First-principles data

Formula  Symmetry  Method  Remark  Result  measured
Cl6PuRb2  Cmc2_1  r2SCAN+U  -  magnetisation 0.17 T  -
Ba2NbO6Ta  Fm-3m  r²SCAN  metallic, and in good metals electrons carry most of the heat  bulk over shear modulus 1.97; longitudinal sound speed 6.09 km/s; transverse sound speed 3.35 km/s; mean sound speed 3.74 km/s; Debye temperature 464 K; minimum lattice thermal conductivity 1.2 W/(m K)  -
Y6As2P3Te  C2/m  r²SCAN  -  shear modulus 58.2 GPa; Young's modulus 142 GPa; Poisson ratio 0.22; density 5.11 g/cm³; hydrostatic bulk modulus 83.6 GPa; universal anisotropy index 0.48  -
orthorhombic Cl2Zn  -  r2SCAN+rVV10 shifted to the HSE06 gap  -  refractive index at 589 nm (along a) 1.77; refractive index at 589 nm (along b) 1.77; refractive index at 589 nm (along c) 1.78  Cl2Zn (phase not stated): refractive index 1.687 (single crystal, at 589.3 nm, in the basal plane, birefringent uniaxial form), refractive index 1.713 (single crystal, at 589 nm, along c, 298 K)